{"compound": "MgGeP2", "space_group": "#122", "method": "PET-OMAD-S (machine-learned potential)", "volume of the conventional unit cell [Å³]": 351.1, "number of atoms in the cell": 16}
{"compound": "Ni3Sn-type Ni3Zr", "method": "GGA-PBEsol", "cell volume (8 atoms) [Å³]": 101.0}
{"compound": "Ac4Si3", "space_group": "#220", "method": "r²SCAN", "conventional cell volume (28 atoms) [Å³]": 927.4, "volume per atom [Å³]": 33.12}
{"compound": "Ga4NPAs2", "space_group": "#115", "method": "GGA-PBEsol", "unit cell volume [Å³]": 150.0, "number of atoms in the cell": 8}
{"compound": "CaPt2O4", "space_group": "P42/mmc", "method": "r²SCAN", "volume of the unit cell [Å³]": 184.7, "number of formula units Z": 2}
{"compound": "Zn4CdS4Se", "space_group": "Cm", "method": "GGA-PBE", "volume of the unit cell [Å³]": 446.1, "number of formula units Z": 2}
{"compound": "B3PN2", "space_group": "#63", "method": "r²SCAN+rVV10", "unit-cell volume [Å³]": 267.9, "number of atoms in the cell": 24, "volume per atom [Å³]": 11.16}
{"compound": "Ba2MgS2Br2", "space_group": "#139", "method": "MS1", "conventional cell volume [Å³]": 417.5, "number of atoms in the cell": 14}
{"compound": "TiInO3", "space_group": "R3c", "method": "LDA", "unit cell volume (hexagonal axes, 30 atoms) [Å³]": 330.3}
{"compound": "TaGe", "space_group": "#71", "method": "vdW-DF3-opt1", "volume of the unit cell (Z = 4) [Å³]": 136.9}
{"compound": "ThFeCo4", "space_group": "#187", "method": "r²SCAN", "unit cell volume (6 atoms) [Å³]": 86.64, "volume per atom [Å³]": 14.44}
{"compound": "CaGeO3 perovskite", "space_group": "#62", "method": "MACE-MPA-0 (machine-learned potential)", "cell volume V (20 atoms) [Å³]": 215.5}
{"compound": "Mg8RuPt2", "space_group": "#71", "method": "r²SCAN", "cell volume V (Z = 2) [Å³]": 391.8}
{"compound": "K2SeBr6", "space_group": "#225", "method": "PET-OMAD-S (machine-learned potential)", "unit-cell volume [Å³]": 1108, "number of atoms in the cell": 36, "volume per atom [Å³]": 30.78}
{"compound": "CsMg4Bi3", "space_group": "#123", "method": "GGA-PBE", "cell volume (8 atoms) [Å³]": 277.5}
{"compound": "MgTiO3", "space_group": "P4mm", "method": "GGA-PBEsol", "volume of the conventional unit cell (5 atoms) [Å³]": 61.00}
{"compound": "GaNbO4", "space_group": "C2/m", "method": "GGA-PBEsol", "unit cell volume (Z = 4) [Å³]": 298.7, "volume per atom [Å³]": 12.44}
{"compound": "calcite-type ScBO3", "space_group": "R-3c", "method": "WC", "unit cell volume (hexagonal axes, Z = 6) [Å³]": 298.4, "volume per atom [Å³]": 9.946}
{"compound": "CdI2-type SnSe2", "method": "GGA-PBE", "unit cell volume [Å³]": 91.05, "number of atoms in the cell": 3, "volume per atom [Å³]": 30.35}
{"compound": "Nb5Ga3", "space_group": "#140", "method": "vdW-DF-cx", "cell volume (32 atoms) [Å³]": 529.6, "volume per atom [Å³]": 16.55}
{"compound": "NaZnAsO4", "space_group": "#82", "method": "SevenNet-l3i5 (machine-learned potential)", "volume of the unit cell [Å³]": 213.4, "number of atoms in the cell": 14}
{"compound": "In7AsSb6", "space_group": "I-4m2", "method": "r²SCAN", "unit cell volume (Z = 2) [Å³]": 958.3}
{"compound": "RbI2Br", "space_group": "Cm", "method": "r²SCAN+rVV10", "cell volume V (Z = 2) [Å³]": 343.5}
{"compound": "ZrNiCuAl", "space_group": "#187", "method": "SevenNet-l3i5 (machine-learned potential)", "volume of the conventional unit cell [Å³]": 122.2, "number of formula units Z": 2}